Calculated properties

- Nb$_{2}$Rh$_{6}$B in #225: DFT (r2SCAN) absorption cross section per unit volume of a small sphere in water from 400 to 700 nm 5.2 μm²/μm³, absorption cross section per unit volume of a small sphere in water from 700 to 1350 nm 3.2 μm²/μm³